Within SevenNet-l3i5 (machine-learned potential), AuIn2Sb3 [#164] is found to have a cell volume V (Z = 1) of 167.9 Å³ and a volume per atom of 27.98 Å³. Within r2SCAN, RbB3O5 [C2] is found to have a unit cell volume of 212.8 Å³ and a number of atoms in the cell of 18. Ni3Pt3Co [#8] was studied in EAM (force field), where its unit cell volume equals 177.0 Å³, its number of formula units Z equals 2 and its volume per atom equals 12.64 Å³. Within EAM (force field), Ti3Cu [Pm-3m] is found to have a unit cell volume of 65.51 Å³, a number of atoms in the cell of 4 and a volume per atom of 16.38 Å³. Co3Ni5Si3Ge [Pm] was studied in PBEsol, where its unit cell volume (Z = 1) equals 128.4 Å³. Within PBEsol, Ga2ScLa2 [#71] is found to have a conventional cell volume of 255.6 Å³ and a number of atoms in the cell of 10. Within r2SCAN, Zn3La4O9 [#15] is found to have a unit cell volume of 2143 Å³, a number of atoms in the cell of 128 and a volume per atom of 16.74 Å³. Al7FeAg16B8O32 [#82] was studied in r2SCAN, where its unit cell volume (Z = 2) equals 1399 Å³. AuCa2As [#225] was studied in PBE, where its unit cell volume (16 atoms) equals 384.3 Å³. PdRh2Ni2 [#71] was studied in PBEsol, where its unit-cell volume (10 atoms) equals 125.7 Å³. Ti2PbBaO6 [#25] was studied in SevenNet-0 (machine-learned potential), where its volume of the unit cell (Z = 1) equals 132.4 Å³. Within r2SCAN, AlAgF5 [#15] is found to have a conventional cell volume (Z = 4) of 359.5 Å³. Within PET-MAD-S 1.6 (machine-learned potential), InTlN2 [#156] is found to have a unit cell volume (8 atoms) of 132.3 Å³. CsZnCmS3 [Cmcm] was studied in r2SCAN+rVV10, where its unit cell volume equals 661.7 Å³ and its number of atoms in the cell equals 24. Within PET-OMat-S (machine-learned potential), Ta3ZrGe4 [#25] (remark: doubtful: it relaxed to a cell whose proportions differ from the given one's by over 8%) is found to have a volume of the unit cell (Z = 1) of 141.8 Å³. Ti4AlC2Se [P-6m2] was studied in OFR2, where its unit cell volume (Z = 1) equals 108.3 Å³.